First-principles data

compound & symmetry & functional & result \\
\hline
K$_{3}$LaCe$_{2}$S$_{6}$ & C2/m & r2SCAN+rVV10 & energy above hull 0.0 meV/atom; cohesive energy 5.01 eV/atom; density 3.58 g/cm³ \\
CaRh$_{2}$O$_{6}$ & P$\bar{3}$1m & DFT-r2SCAN & energy above hull 68 meV/atom; cohesive energy 4.65 eV/atom; density 4.99 g/cm³ \\
BaHfV2O8 & P-3m1 & DFT-r2SCAN & energy above hull 0.0 meV/atom; cohesive energy 6.47 eV/atom; density 4.55 g/cm³; formation energy with spin-orbit coupling -3.099 eV/atom \\
Ba2IrNbO6 & Fm-3m & DFT-r2SCAN & energy above hull 10 meV/atom; cohesive energy 6.08 eV/atom; density 8.16 g/cm³; formation energy with spin-orbit coupling -2.626 eV/atom \\
Li$_{6}$MnSe$_{4}$ & P6$_{3}$mc & DFT-r2SCAN & energy above hull 59 meV/atom; cohesive energy 3.35 eV/atom; density 3.25 g/cm³ \\
C14H12N2NiO4 & P21/c & r2SCAN+rVV10 & energy above hull 288 meV/atom; cohesive energy 5.08 eV/atom; density 1.81 g/cm³ \\
CuFe$_{5}$(PO$_{4}$)$_{6}$ & R3 & r2SCAN+U & energy above hull 70 meV/atom; density 3.57 g/cm³ \\
KBSe3 & Cc & r2SCAN+rVV10 & energy above hull 7 meV/atom; cohesive energy 3.71 eV/atom; density 3.82 g/cm³ \\